Computed values

trigonal ZnFe4Mn [No. 164] was studied in r2SCAN meta-GGA, where its magnetisation equals 2.15 T and its spin polarisation at Fermi level equals -42 %.
Within r²SCAN+U shifted to the HSE06 gap, CaFeAs2O7 [P21/c] is found to have a refractive index at long wavelengths of 1.77, an electronic permittivity of 3.15, a refractive index at 589 nm of 1.80, a birefringence at long wavelengths of 0.042, a birefringence at 589 nm of 0.044 and an onset of direct absorption at 1 per μm of 4.64 eV.
Within HSE06 hybrid DFT, CoPS [P213] is found to have a calculated band gap of 2.08 eV. When CoPS (pyrite-type derivative, tetragonal) is measured, the band gap is 0.4 eV (298 K).
Within Hartree-Fock+SOC, tetragonal ScSF [No. 129] is found to have a calculated smallest direct gap of 8.637 eV.
Within r²SCAN shifted to the HSE06 gap, monoclinic ZrAg2S3 [No. 12] is found to have a refractive index at 589 nm (at 22° from a) of 3.03, a refractive index at 589 nm (along b) of 3.18 and a refractive index at 589 nm (at 21° from c) of 3.27.
Within r²SCAN+rVV10, trigonal Y3TeI7 [No. 156] is found to have an electrons per atom (filled shells, Y 4d) of 1.8, an electrons per atom (filled shells, Te 5s) of 1.8, a band centre from the valence band top (filled shells, Te 5s) of -9.37 eV, an electrons per atom (filled shells, Te 5p) of 4.5, a band centre from the valence band top (filled shells, Te 5p) of -0.78 eV and an electrons per atom (filled shells, I 5p) of 5.3.
tetragonal Sc5Si3 [No. 140] was studied in r2SCAN meta-GGA, where its bulk modulus equals 88 GPa.
Within r2SCAN meta-GGA, Ba5Sn2 [C2/c] is found to have a mean Bader charge (Ba) of 0.97 e and a mean Bader charge (Sn) of -2.24 e.
GaInO3 II was studied in a model fitted to full electron-phonon transport (PBEsol, on bands fitted to HSE06's), where its best power factor with electrons, as a mean over directions, by a model fitted to full matrix elements equals 4.4 μW/(cm K²).
A neutral phosphorus monovacancy (V(P)) in tetragonal SnCd2GeP4 [No. 82] (P-rich) was studied in r2SCAN meta-GGA, where its unrelaxed formation energy equals 2.38 eV and its change of net moment equals 1 μB.
Within r²SCAN+U, TlGdW2O8 [C2/c] is found to have a calculated least direct gap of 3.73 eV and a calculated band gap with spin-orbit coupling of 3.57 eV.
Within r2SCAN meta-GGA, cubic SnCoTa [No. 216] (constrained to the VCoSn lattice) is found to have a lowest optical phonon at the zone centre (negative if imaginary) of 211.6 cm⁻¹.
Within vdW-DF, TiMo3 [Fm-3m] (+1% biaxial strain in the (111) plane) is found to have a density of states within about 0.2 eV of the Fermi level of 0.798 states/eV per atom and a mean Fermi velocity of 5.633 10⁵ m/s.
97.4HfO2–2.6Ta2O5 glass (mol%) was studied in r2SCAN meta-GGA (remark: a learned potential made the glass), where its static dielectric constant equals 19.603.
Within r2SCAN meta-GGA, orthorhombic PdY3 [No. 62] is found to have a Curie temperature of 35 K, a mean field temperature of 43 K, a Curie Weiss temperature of 43 K and a magnon bandwidth of 139 meV.
Sr5V3O12F [P63/m] was studied in r2SCAN meta-GGA, where its highest polar longitudinal frequency equals 916 cm-1.
Within r²SCAN+rVV10, triclinic Au4S [No. 2] is found to have a density of 13.33 g/cm³, an energy above competing phases of 35 meV/atom, a cohesive energy of 3.67 eV/atom and a states at Fermi level of 0.12 per eV per atom.
half-Heusler BiNiHo was studied in HSE06 hybrid DFT (remark: 4f levels left out), where its calculated band gap equals 0.29 eV.
Within HSE06 hybrid DFT, the (110) surface of BaMg3Ga2 [C2/m] (8.8 Å film) (remark: doubtful: it includes the strain energy of another functional's geometry) is found to have a surface energy of 0.85 J/m².
BeSiSb2 [I-42d] was studied in GW (G0W0 from r²SCAN), where its calculated band gap equals 1.11 eV.
orthorhombic BTe [No. 42] was studied in rev-vdW-DF2, where its calculated band gap equals 1.22 eV.
hexagonal Co4HoB [No. 191] was studied in r2SCAN meta-GGA, where its states at the Fermi level equals 0.57 per eV per atom.
A phosphorus monovacancy (V(P)) in monoclinic BeSiAsP [No. 9] was studied in r²SCAN with HSE06 band edges, where its transition level above valence band (+1/0) equals 0.84 eV, its transition level below conduction band (+1/0) equals 0.87 eV, its transition level above valence band (0/-1) equals 1.44 eV and its transition level below conduction band (0/-1) equals 0.27 eV.
Within r²SCAN+rVV10, a rhombohedral Bi (01-12)/rhombohedral AlF3 (10-14) junction (remark: this method failed a lab check: work of separation) is found to have a work of separation of 0.18 J/m².